At the r²SCAN+rVV10 with HSE06 band edges level, an Al antisite on the Sb site in wurtzite aluminum antimonide (defect formation energy minimized over growth conditions) (remark: further charges may be stable) shows a formation energy with Fermi level at valence band top (charge -1) of 2.82 eV and a formation energy with Fermi level at valence band top (charge -2) of 3.67 eV. At the r²SCAN level, Ta4Nb2Zn3C3 [C2/c] shows a states at Fermi level with spin-orbit coupling of 0.23 per eV per atom and a cohesive energy with spin-orbit coupling of 6.29 eV/atom. According to r²SCAN, harmonic, lithium superoxide [No. 194] has a top of the phonon spectrum by r2SCAN of 1283 cm⁻¹, a lowest phonon among the waves that double the cell (negative if imaginary) by r2SCAN of 41 cm⁻¹, a ratio of the lowest phonon gap's upper edge to its lower (1 if there is no gap) by r2SCAN of 2.23 and a harmonic heat capacity per volume at 298 K by r2SCAN of 3.55 MJ/(m³·K). At the r²SCAN+rVV10 level, Ba3TlI2 [No. 71] shows a mean interband ε2 from 800 to 2500 nm of 9.6. According to r²SCAN+SOC, holes in the valence band of hexagonal GaYO3 [No. 185] has a highest power factor over relaxation time (300 K) of 28 ×10¹⁰ W/(m K² s). At the WC level, AlWNb6 [No. 200] (remark: doubtful: it includes the strain energy of another functional's geometry) shows a formation energy of -0.11 eV/atom. According to r²SCAN, NdPt2B [P6222] (remark: metallic, and in good metals electrons carry most of the heat) has a bulk over shear modulus of 3.35, a longitudinal sound speed of 4.04 km/s, a transverse sound speed of 1.87 km/s, a mean sound speed of 2.10 km/s, a Debye temperature of 243 K and a minimum lattice thermal conductivity of 0.65 W/(m K). At the r²SCAN level, RuMo2V3 [No. 65] shows a mean Bader basin volume (V) of 10.2 Å³, a mean Bader basin volume (Mo) of 17.3 Å³ and a mean Bader basin volume (Ru) of 18.7 Å³. According to r²SCAN, hexagonal perovskite Nb4Ba5O15 (remark: of the electrons alone, at long wavelengths) has a birefringence of 0.128. According to r²SCAN, NbVAl [Pnma] has a volume of 15.9 Å³/atom. At the r²SCAN level, CuSbOS [No. 129] shows a formation energy of -0.65 eV/atom. According to r²SCAN+rVV10, SrGeP [No. 129] has a density of 4.08 g/cm³.